First-principles data

formula; space group; method; formation energy [eV/atom]
monoclinic Ca5Al2Sn5; C2/m, monoclinic; r²SCAN; -0.6